Calculated properties

At the PBE0 level, NaBaP3O9 (space group P212121) (on the r2SCAN structure) shows a computed band gap of 8.22 eV.
At the DFT-r2SCAN level, Ga3Zn4AgLa2 (space group P-4m2) shows a reflectance (450 nm) of 53 %, a reflectance (550 nm) of 56 %, a reflectance (633 nm) of 54 % and a reflectance (650 nm) of 54 %.
According to PBEsol+DMFT at 600 K with a fixed double counting, Fe3C4H6S3 (space group C2/m) (double counting: fixed, bands: pbesol, kelvin: 600) has a magnetic ions' share of the states at the poorer edge of the gap by DMFT, taken as 0 if there is no gap or a wide band sets it of 0.00 %.
According to DFT-r2SCAN, Pd2Sc3 (space group P4/mbm) has a permittivity at 633 nm (ε1) of -6.3 and a permittivity at 633 nm (ε2) of 13.